First-principles data

Within DFT-r2SCAN, tetragonal HoRhIn<sub>5</sub> in #123 is found to have a superconducting Tc at mu* = 0.10 in the absence of 4f moments of 0.00 K and a superconducting Tc at mu* = 0.16 in the absence of 4f moments of 0.00 K.